Calculated properties

r2SCAN+rVV10 run on trigonal bismuth sulfochloride (BiSCl) (P3m1) finished: cell volume V = 84.18 Å³, number of atoms in the cell = 3, volume per atom = 28.06 Å³